Calculated properties

1. PbFCl-type calcium bromide fluoride [#129]: r2SCAN+rVV10 shifted to the HSE06 gap photon energy hν at the 1 per micron onset of direct absorption 6.78 eV, computed blueshift of the absorption onset from the bandgap 0.19 eV, photon energy hν at the 10 per micron onset of direct absorption 7.14 eV, coefficient of direct absorption for 589 nm light 0.00 per μm, η_max of an ideal 0.5 μm thick solar cell (direct transitions only) 0.0 %
2. InMn2Hf3 [#65]: r²SCAN (remark: doubtful: a missing or small moment may come from starting with too little spin, or none) minimum optical phonon frequency ω_min at the Γ point (imaginary modes negative) 62.18 1/cm
3. NbPt2S2Se4 [P3m1]: rVV10 volume 21.8 Å3/atom
4. rock-salt rubidium hydride [#225]: r2SCAN and r2SCAN+rVV10 high-frequency dielectric constant ε_∞ 2.66, lattice contribution to the static dielectric constant 4.44, optical index n 1.63, double refraction 0.000, below-bandgap Fresnel reflectance 0.058, α_el 4.48 Å³ per formula unit
5. MgNiGa2 [Cmcm]: r²SCAN energy below which phonons contribute half of the electrical resistivity at 77 K 14 meV
6. Li7Yb2CuN4 [Imm2]: r²SCAN total spin moment M_spin with spin–orbit coupling (SOC) 0.10 μB per formula unit
7. CaSr3Se4 [#123], holes in the valence band: HSE06 + spin-orbit coupling S at carrier concentration 1e+18 cm⁻³ and T = 900 K 643 μV K⁻¹, S at carrier concentration 1e+19 cm⁻³ and T = 900 K 445 μV K⁻¹, S at carrier concentration 1e+20 cm⁻³ and T = 900 K 253 μV K⁻¹, S at carrier concentration 1e+21 cm⁻³ and T = 900 K 104 μV K⁻¹
8. Cs2NaLi3As2 [Pm]: r2SCAN+rVV10 shifted to the HSE06 gap n(0) 2.45, high-frequency dielectric constant ε_∞ 6.02, RI at 589 nm 2.96, long-wavelength Δn 0.151, birefringence at 589 nm 0.583, photon energy hν at the 1 per micron onset of direct absorption 1.69 eV
9. Zr6SiAs2 [#189], constrained to the Zr6SiSb2 lattice: BEEF-vdW DOS near E_F (about ±0.2 eV) 0.453 states/eV per atom
10. Al4InPt3Ca2 [#115]: r²SCAN ω_p 5.12 eV, rms Fermi velocity ⟨v_F²⟩^(1/2) 6.56 ×10⁵ m/s, product of resistivity and mean free path 12.5 ×10⁻¹⁶ Ω m², ħω_p,min 3.51 eV, maximum plasma frequency 5.76 eV, ρ_0λ along the best axis 9.89 ×10⁻¹⁶ Ω m²
11. AuPd3Ba6 [#11]: r²SCAN resistivity × MFP, worst axis 79.0 ×10⁻¹⁶ Ω m²
12. Mo7Nb [#123], strained +3.6% in shear between [100] and [001]: r2SCAN-L DOS near E_F (about ±0.2 eV) 0.548 states/eV per atom